DFT results

| crystal | space group | functional | calculated band gap in the presence of spin-orbit coupling [eV] |
|---|---|---|---|
| trigonal calcium lanthanum telluride (CaLa$_{2}$Te$_{3}$) | P$\bar{3}$m1, no. 164 | r²SCAN+rVV10 | 0.00 |